BiSr3O6 (space group #148) by r²SCAN (remark: may be too low, without LO-TO splitting) → highest phonon frequency ω_max 572 cm⁻¹
Li2BaCaP2 (space group P-3m1) by r²SCAN → highest phonon frequency ω_max 436 cm⁻¹, highest LO phonon frequency at Γ 436 cm⁻¹, average phonon frequency 219 cm⁻¹, Debye temp. (from avg. phonon frequency) 421 K, largest gap in the phonon spectrum 90 cm⁻¹, vibrational energy at 0 K 40.8 meV per atom